MgGeSb₂ (I4̄2d) by r²SCAN+rVV10 -> effective hole mass parallel to the ab plane 0.39 m₀, c-axis hole effective mass 0.18 m₀
C₈H₁₁Cl₃CuN₄O₃ (P1̄) by r²SCAN+rVV10 -> m_h* (∥ b) 6.3 m₀
FeCuFrF₆ (P1) by r²SCAN+U -> hole effective mass along a direction 8° from [011] 23 m₀
HfDy₃Na₃S₈ (R3̄m) by r2SCAN -> effective hole mass parallel to the ab plane 0.65 m₀, c-axis hole effective mass 4.7 m₀
PaLaN₂Te (I4mm) by r2SCAN -> effective hole mass parallel to the ab plane 0.38 m₀, c-axis hole effective mass 1.5 m₀
RhCoCsS₃ (P2₁/m) by r2SCAN -> m_h* (9° from c) 3.3 m₀, m_h* (∥ b) 5.8 m₀, hole effective mass at 9 degrees from the direction perpendicular to the bc plane 15 m₀
PbBa₄Cl₁₀ (R3̄m) by r²SCAN+rVV10 -> effective hole mass parallel to the ab plane 3.6 m₀
NASICON-type RbSn₂P₃O₁₂ by r2SCAN -> effective hole mass parallel to the ab plane 21 m₀, c-axis hole effective mass 17 m₀
InOBr (Pmmn) by r²SCAN+rVV10 -> m_h* (∥ a) 0.59 m₀, m_h* (∥ b) 1.6 m₀, c-axis hole effective mass 5.0 m₀
K2HfCl2F4 (C2/m) by r2SCAN -> m_h* (∥ b) 9.1 m₀, hole effective mass m_h* at 10° from the (001) normal 27 m₀